band alignment in G0W0 (on r2SCAN's bands) run on GeP2S6 (R3), (0001) face finished: surface ionisation potential of the most stable crystal face from one-shot GW = 7.24 eV, surface G0W0 electron affinity = 5.27 eV
band alignment in G0W0 (on r2SCAN's bands) run on chalcopyrite BeSiAs2, (110) face finished: surface ionisation potential of the most stable crystal face from one-shot GW = 6.10 eV, surface G0W0 electron affinity = 4.19 eV